Within RPBE, the (101) surface of Yb3MnCo4Ni [Imma] is found to have a RPBE ΔE$_{ads}$(*N) of -1.20 eV.